Simulation summary

Formula & Space group & Method & Bulk modulus B$_{0}$ [GPa] \\
\hline
monoclinic La$_{4}$Pd$_{5}$Pt$_{2}$ & P2/m & r²SCAN & 97 \\